We ran DFT (r2SCAN) on the Sr-Ag-Al compound Sr2Ag7Al3 [P2/m, no. 10] and found that its ratio of absorption cross-section to particle volume for a small sphere suspended in water at wavelengths of 400 to 700 nm is 30 μm²/μm³ and its ratio of absorption cross-section to particle volume for a small sphere suspended in water at wavelengths of 700 to 1350 nm is 3.9 μm²/μm³.

When Y3RhPt2Ga2Sn [Amm2] is calculated with DFT (r2SCAN), the ratio of absorption cross-section to particle volume for a small sphere suspended in water at wavelengths of 400 to 700 nm is 13 μm²/μm³ and the ratio of absorption cross-section to particle volume for a small sphere suspended in water at wavelengths of 700 to 1350 nm is 7.5 μm²/μm³.

When YPtCuSi2 (yttrium platinum copper silicide) [I-4m2, no. 119] is calculated with DFT (r2SCAN), the ratio of absorption cross-section to particle volume for a small sphere suspended in water at wavelengths of 400 to 700 nm is 18 μm²/μm³ and the ratio of absorption cross-section to particle volume for a small sphere suspended in water at wavelengths of 700 to 1350 nm is 7.1 μm²/μm³.

We ran DFT (r2SCAN) on TiNb3In2C2 [P3m1] and found that its ratio of absorption cross-section to particle volume for a small sphere suspended in water at wavelengths of 400 to 700 nm is 11 μm²/μm³ and its ratio of absorption cross-section to particle volume for a small sphere suspended in water at wavelengths of 700 to 1350 nm is 5.3 μm²/μm³.

When the Ni-Zn compound NiZn [C2/m, no. 12] is calculated with DFT (r2SCAN), the ratio of absorption cross-section to particle volume for a small sphere suspended in water at wavelengths of 400 to 700 nm is 19 μm²/μm³ and the ratio of absorption cross-section to particle volume for a small sphere suspended in water at wavelengths of 700 to 1350 nm is 5.9 μm²/μm³.

When TiPdP (titanium palladium phosphide) [P-62m, no. 189] is calculated with DFT (r2SCAN), the ratio of absorption cross-section to particle volume for a small sphere suspended in water at wavelengths of 400 to 700 nm is 13 μm²/μm³ and the ratio of absorption cross-section to particle volume for a small sphere suspended in water at wavelengths of 700 to 1350 nm is 4.6 μm²/μm³.

When the La-Rh-Ga compound La3Rh2Ga4 [C2/m, no. 12] is calculated with DFT (r2SCAN), the ratio of absorption cross-section to particle volume for a small sphere suspended in water at wavelengths of 400 to 700 nm is 18 μm²/μm³ and the ratio of absorption cross-section to particle volume for a small sphere suspended in water at wavelengths of 700 to 1350 nm is 5.0 μm²/μm³.

When Ta2Ru5GaB2 (tantalum ruthenium gallium boride) [P4/mbm, no. 127] is calculated with DFT (r2SCAN), the ratio of absorption cross-section to particle volume for a small sphere suspended in water at wavelengths of 400 to 700 nm is 7.6 μm²/μm³ and the ratio of absorption cross-section to particle volume for a small sphere suspended in water at wavelengths of 700 to 1350 nm is 3.8 μm²/μm³.